Calculated properties

Q: What does DFT-r2SCAN give for Mg$_8$RhGe$_2$ (C2/m, monoclinic)?
A: The unscreened intraband plasma energy is 3.16 eV, the lowest principal unscreened plasma frequency is 2.21 eV, the energy of the lowest-lying plasmon is 13.15 eV, the fraction of incident sunlight absorbed by an opaque specimen is 41 %, the luminous transmittance of a 10 nm thick film is 15 % and the bandwidth of hyperbolic dispersion is 0.00 eV.